Simulation summary

r2SCAN+U+rVV10 run on Ni2CuBiO6 (space group R3) finished: cell volume (hexagonal axes) = 320.1 Å³, number of atoms in the cell = 30
r2SCAN meta-GGA run on Sr2Ba2Se3Te (space group Pmmm) finished: volume of the unit cell = 287.0 Å³, number of formula units Z = 1, volume per atom = 35.87 Å³
vdW-DF-cx run on Ti4S2Se3Te3 (space group P3m1) finished: volume of the conventional unit cell (12 atoms) = 268.9 Å³
GGA-PBEsol run on bcc tungsten finished: cell volume = 31.39 Å³, number of atoms in the cell = 2
r2SCAN+rVV10 run on Bi2Pd2YLu (space group P-4m2) finished: cell volume = 144.8 Å³, number of atoms in the cell = 6
HSE03 run on La4AsPTe2 (space group Pmm2) finished: conventional cell volume (8 atoms) = 249.2 Å³
vdW-DF-cx run on PbPt (space group P63/mmc) finished: cell volume V = 88.40 Å³, number of atoms in the cell = 4
PET-OMat-S (machine-learned potential) run on YRu2GeSi (space group I4mm) finished: conventional cell volume = 173.0 Å³, number of formula units Z = 2
OFR2 run on Ag5In (space group P4/mmm) finished: cell volume V (6 atoms) = 106.4 Å³
r2SCAN+U run on MnRhZrO5 (space group P21/c) finished: cell volume V = 352.0 Å³, number of atoms in the cell = 32, volume per atom = 11.00 Å³
GGA-PBEsol run on InAlIr2 (space group P-3m1) finished: unit cell volume (12 atoms) = 181.2 Å³
r2SCAN meta-GGA run on TaHg2AsO6 (space group P312) finished: unit cell volume (Z = 1) = 171.5 Å³
GGA-PBEsol run on In4N3Br3 (space group Cm) finished: volume of the conventional unit cell (Z = 2) = 444.0 Å³, volume per atom = 22.20 Å³
HSE06 hybrid DFT run on rubidium hexachlorostannate (space group P-3m1) finished: unit cell volume (9 atoms) = 282.6 Å³
PET-OMat-S (machine-learned potential) run on CuNiSn2 (space group P-3m1) finished: unit cell volume = 73.02 Å³, number of formula units Z = 1
r2SCAN+D4 run on AsOCl3 (space group P21/m) finished: conventional cell volume = 269.9 Å³, number of formula units Z = 2, volume per atom = 26.99 Å³
r2SCAN meta-GGA run on chalcopyrite zinc silicon phosphide finished: unit-cell volume (Z = 4) = 302.6 Å³
r2SCAN meta-GGA run on CoHoSi (space group Pnma) finished: volume of the conventional unit cell = 196.1 Å³, number of formula units Z = 4
GGA-PBEsol run on Al2In2SbAs3 (space group P-4m2) finished: conventional cell volume = 214.5 Å³, number of atoms in the cell = 8
r2SCAN meta-GGA run on ScAg2AsSe4 (space group Imma) finished: unit-cell volume (32 atoms) = 694.1 Å³
HSEsol run on KSbSe2 (space group P-1) finished: cell volume V = 486.9 Å³, number of atoms in the cell = 16
HSE06 hybrid DFT run on WZr5C3 (space group P3m1) finished: unit cell volume = 145.9 Å³, number of formula units Z = 1, volume per atom = 16.21 Å³
r2SCAN meta-GGA run on In2Ag2Au7 (space group C2/m) finished: cell volume (22 atoms) = 423.9 Å³
r2SCAN+rVV10 run on BiEuSr2O6 (space group R-3) finished: unit-cell volume (hexagonal axes) = 455.1 Å³, number of formula units Z = 3